Calculations on Cd3HgTe4 (space group P-43m) with PBEsol+D3(BJ) (remark: doubtful: it includes the strain energy of another functional's geometry) yield a ΔE_mix vs. F-43m CdTe and F-43m HgTe of 2.715 meV atom⁻¹.